Calculated properties

| compound | symmetry | functional | result |
|---|---|---|---|
| 2H-S₂W | - | r2SCAN+rVV10 | EFG tensor eigenvalue V_zz for W -17.6 ×10²¹ V/m²; η of the EFG at W 0.00; EFG tensor eigenvalue V_zz for S -4.70 ×10²¹ V/m²; η of the EFG at S 0.00; S NQCC (absolute value) 7.88 MHz; highest zero-field quadrupole resonance frequency of the S nuclei 3.94 MHz |
| IrNb₂Ru₅ | Pbam | r2SCAN | EFG tensor eigenvalue V_zz for Nb 0.49 ×10²¹ V/m²; η of the EFG at Nb 0.23; Nb NQCC (absolute value) 3.81 MHz; highest zero-field quadrupole resonance frequency of the Nb nuclei 0.633 MHz |
| Li₃S₃Y | R3̄ | r2SCAN | EFG tensor eigenvalue V_zz for Li -0.039 ×10²¹ V/m²; η of the EFG at Li 0.50; Li NQCC (absolute value) 0.038 MHz; highest zero-field quadrupole resonance frequency of the Li nuclei 0.020 MHz; EFG tensor eigenvalue V_zz for Y -1.06 ×10²¹ V/m²; η of the EFG at Y 0.00 |
| SrMnF4 | Cmc21 | r2SCAN+U | EFG tensor eigenvalue V_zz for Sr 8.21 ×10²¹ V/m²; η of the EFG at Sr 0.15; Sr NQCC (absolute value) 60.5 MHz; highest zero-field quadrupole resonance frequency of the Sr nuclei 10.1 MHz; EFG tensor eigenvalue V_zz for Mn 2.21 ×10²¹ V/m²; η of the EFG at Mn 0.14 |
| K₂LiO₂₄P₃Ta₆ | P1 | r2SCAN | EFG tensor eigenvalue V_zz for Li 0.28 ×10²¹ V/m²; η of the EFG at Li 0.09; Li NQCC (absolute value) 0.270 MHz; highest zero-field quadrupole resonance frequency of the Li nuclei 0.135 MHz |
| AlAu₂Sn₂ | Cmc2₁ | r2SCAN | EFG tensor eigenvalue V_zz for Al -3.47 ×10²¹ V/m²; η of the EFG at Al 0.37; Al NQCC (absolute value) 12.3 MHz; highest zero-field quadrupole resonance frequency of the Al nuclei 3.60 MHz |
| Ba₂Ge₄PtZn₃ | P4̄m2 | r2SCAN | EFG tensor eigenvalue V_zz for Ba 1.86 ×10²¹ V/m²; η of the EFG at Ba 0.89; Ba NQCC (absolute value) 10.6 MHz; highest zero-field quadrupole resonance frequency of the Ba nuclei 5.96 MHz |
| CsPbAlSe3 | Cmcm | r2SCAN+rVV10 | EFG tensor eigenvalue V_zz for Cs 4.88 ×10²¹ V/m²; η of the EFG at Cs 0.83; Cs NQCC (absolute value) 0.405 MHz; highest zero-field quadrupole resonance frequency of the Cs nuclei 0.080 MHz; EFG tensor eigenvalue V_zz for Pb 14.5 ×10²¹ V/m²; η of the EFG at Pb 0.07 |
| FO₄PU | Pnma | r2SCAN+U | EFG tensor eigenvalue V_zz for P 2.18 ×10²¹ V/m²; η of the EFG at P 0.50; EFG tensor eigenvalue V_zz for F 6.37 ×10²¹ V/m²; η of the EFG at F 0.51 |
| Ga₂Mg₃Y₃Zn | P6̄2m | r2SCAN | EFG tensor eigenvalue V_zz for Y -5.60 ×10²¹ V/m²; η of the EFG at Y 0.96; EFG tensor eigenvalue V_zz for Mg 0.12 ×10²¹ V/m²; η of the EFG at Mg 0.87; Mg NQCC (absolute value) 0.600 MHz; highest zero-field quadrupole resonance frequency of the Mg nuclei 0.162 MHz |
| scheelite-type O₄TmV | - | r2SCAN | EFG tensor eigenvalue V_zz for V 5.48 ×10²¹ V/m²; η of the EFG at V 0.00; V NQCC (absolute value) 6.89 MHz; highest zero-field quadrupole resonance frequency of the V nuclei 1.48 MHz; EFG tensor eigenvalue V_zz for O 3.16 ×10²¹ V/m²; η of the EFG at O 0.55 |
| CuP₂Ti | P4/nmm | r2SCAN | EFG tensor eigenvalue V_zz for Ti -0.21 ×10²¹ V/m²; η of the EFG at Ti 0.00; Ti NQCC (absolute value) 1.24 MHz; highest zero-field quadrupole resonance frequency of the Ti nuclei 0.265 MHz; EFG tensor eigenvalue V_zz for Cu 1.04 ×10²¹ V/m²; η of the EFG at Cu 0.00 |
| AuBiPd₂ | P4/mmm | r2SCAN | EFG tensor eigenvalue V_zz for Pd -0.85 ×10²¹ V/m²; η of the EFG at Pd 0.00; Pd NQCC (absolute value) 13.6 MHz; highest zero-field quadrupole resonance frequency of the Pd nuclei 4.09 MHz; EFG tensor eigenvalue V_zz for Bi 8.92 ×10²¹ V/m²; η of the EFG at Bi 0.00 |
| CrFSe₂Si | P4/mmm | r2SCAN | EFG tensor eigenvalue V_zz for Se 24.1 ×10²¹ V/m²; η of the EFG at Se 0.67; EFG tensor eigenvalue V_zz for F 16.4 ×10²¹ V/m²; η of the EFG at F 0.00 |
| BaHgO₇Pa₂ | I4̄m2 | r2SCAN | EFG tensor eigenvalue V_zz for Ba -1.01 ×10²¹ V/m²; η of the EFG at Ba 0.00; Ba NQCC (absolute value) 5.76 MHz; highest zero-field quadrupole resonance frequency of the Ba nuclei 2.88 MHz |
| Ge₃Sr₇ | P6₃mc | r2SCAN | EFG tensor eigenvalue V_zz for Ge -4.46 ×10²¹ V/m²; η of the EFG at Ge 0.18; Ge NQCC (absolute value) 21.1 MHz; highest zero-field quadrupole resonance frequency of the Ge nuclei 3.51 MHz |
| NpPu₂Rb₂S₆ | C2/m | r2SCAN+rVV10 | EFG tensor eigenvalue V_zz for Rb -4.92 ×10²¹ V/m²; η of the EFG at Rb 0.10; Rb NQCC (absolute value) 15.9 MHz; highest zero-field quadrupole resonance frequency of the Rb nuclei 7.95 MHz |
| C₅H₆N₄OS | C2/c | r2SCAN+rVV10 | EFG tensor eigenvalue V_zz for O -12.7 ×10²¹ V/m²; η of the EFG at O 0.85; O NQCC (absolute value) 7.89 MHz; highest zero-field quadrupole resonance frequency of the O nuclei 2.14 MHz; EFG tensor eigenvalue V_zz for S 19.6 ×10²¹ V/m²; η of the EFG at S 0.84 |
| Ba₅MnN₅ | C2/m | r2SCAN | EFG tensor eigenvalue V_zz for Mn 5.87 ×10²¹ V/m²; η of the EFG at Mn 0.42; Mn NQCC (absolute value) 46.9 MHz; highest zero-field quadrupole resonance frequency of the Mn nuclei 13.6 MHz |
| AlBaLaTe₄ | P2₁/m | r2SCAN+rVV10 | EFG tensor eigenvalue V_zz for Ba -4.73 ×10²¹ V/m²; η of the EFG at Ba 0.12; Ba NQCC (absolute value) 27.0 MHz; highest zero-field quadrupole resonance frequency of the Ba nuclei 13.5 MHz; EFG tensor eigenvalue V_zz for La 8.57 ×10²¹ V/m²; η of the EFG at La 0.91 |
| NbPZr | Pnma | r2SCAN | EFG tensor eigenvalue V_zz for Zr -1.04 ×10²¹ V/m²; η of the EFG at Zr 0.95; Zr NQCC (absolute value) 4.43 MHz; highest zero-field quadrupole resonance frequency of the Zr nuclei 1.18 MHz; EFG tensor eigenvalue V_zz for Nb -4.32 ×10²¹ V/m²; η of the EFG at Nb 0.00 |
| GaO₉P₃ | P2₁/c | r2SCAN | EFG tensor eigenvalue V_zz for Ga -0.93 ×10²¹ V/m²; η of the EFG at Ga 0.47; Ga NQCC (absolute value) 3.84 MHz; highest zero-field quadrupole resonance frequency of the Ga nuclei 1.99 MHz |
| BiLa₃Mn₈O₂₀ | Pm | r2SCAN+U | EFG tensor eigenvalue V_zz for Bi 9.78 ×10²¹ V/m²; η of the EFG at Bi 0.54; Bi NQCC (absolute value) 99.8 MHz; highest zero-field quadrupole resonance frequency of the Bi nuclei 16.2 MHz |
| CrO₆Pd₃ | Cmmm | r2SCAN | EFG tensor eigenvalue V_zz for Cr 8.57 ×10²¹ V/m²; η of the EFG at Cr 0.34; Cr NQCC (absolute value) 31.1 MHz; highest zero-field quadrupole resonance frequency of the Cr nuclei 15.8 MHz |
| BaGa₃Ir | Imma | r2SCAN | EFG tensor eigenvalue V_zz for Ba 5.02 ×10²¹ V/m²; η of the EFG at Ba 0.58; Ba NQCC (absolute value) 28.6 MHz; highest zero-field quadrupole resonance frequency of the Ba nuclei 15.1 MHz |
| Am₃BiO₃ | C2/m | r2SCAN | EFG tensor eigenvalue V_zz for Bi 50.1 ×10²¹ V/m²; η of the EFG at Bi 0.42; Bi NQCC (absolute value) 511 MHz; highest zero-field quadrupole resonance frequency of the Bi nuclei 84.0 MHz |
| Al₂MgPd₈ | Immm | r2SCAN | EFG tensor eigenvalue V_zz for Mg 0.29 ×10²¹ V/m²; η of the EFG at Mg 0.52; Mg NQCC (absolute value) 1.42 MHz; highest zero-field quadrupole resonance frequency of the Mg nuclei 0.405 MHz; EFG tensor eigenvalue V_zz for Al 0.62 ×10²¹ V/m²; η of the EFG at Al 0.80 |
| BaCaAg | P21/c | r2SCAN | EFG tensor eigenvalue V_zz for Ba 4.42 ×10²¹ V/m²; η of the EFG at Ba 0.82; Ba NQCC (absolute value) 25.2 MHz; highest zero-field quadrupole resonance frequency of the Ba nuclei 13.9 MHz; EFG tensor eigenvalue V_zz for Ca 1.59 ×10²¹ V/m²; η of the EFG at Ca 0.29 |
| B₂O₆SrTi | R3̄ | r2SCAN | EFG tensor eigenvalue V_zz for Sr -2.04 ×10²¹ V/m²; η of the EFG at Sr 0.00; Sr NQCC (absolute value) 15.1 MHz; highest zero-field quadrupole resonance frequency of the Sr nuclei 2.51 MHz; EFG tensor eigenvalue V_zz for Ti -0.021 ×10²¹ V/m²; η of the EFG at Ti 0.00 |
| Ca₃Si₄Zn₂ | C2/m | r2SCAN | EFG tensor eigenvalue V_zz for Zn 8.28 ×10²¹ V/m²; η of the EFG at Zn 0.18; Zn NQCC (absolute value) 24.4 MHz; highest zero-field quadrupole resonance frequency of the Zn nuclei 7.28 MHz |
| CrMn₄Ta | F4̄3m | r2SCAN | EFG tensor eigenvalue V_zz for Ta 0.40 ×10²¹ V/m²; η of the EFG at Ta 0.00; Ta NQCC (absolute value) 30.7 MHz; highest zero-field quadrupole resonance frequency of the Ta nuclei 6.58 MHz; EFG tensor eigenvalue V_zz for Cr 0.56 ×10²¹ V/m²; η of the EFG at Cr 0.00 |
| NOTi₆ | P3̄1c | r2SCAN | EFG tensor eigenvalue V_zz for Ti -3.08 ×10²¹ V/m²; η of the EFG at Ti 0.96; Ti NQCC (absolute value) 18.4 MHz; highest zero-field quadrupole resonance frequency of the Ti nuclei 3.55 MHz; EFG tensor eigenvalue V_zz for O -0.31 ×10²¹ V/m²; η of the EFG at O 0.00 |